First-principles data

With DFT (r2SCAN), we obtain for a (11-20)-oriented Ag4Li5GeSb2 surface (P3m1) an electron work function of 4.04 eV.
With DFT (r2SCAN), we obtain for CdAm6Si2S14 (P3) a Cd 4d orbital occupancy per atom of 10, a centroid of the occupied Cd 4d PDOS (EF = 0) of -8.39 eV, an Am 6d orbital occupancy per atom of 1.9, an Am 5f orbital occupancy per atom of 6.4, a centroid of the occupied Am 5f PDOS (EF = 0) of -0.86 eV and a Si 3p orbital occupancy per atom of 2.1.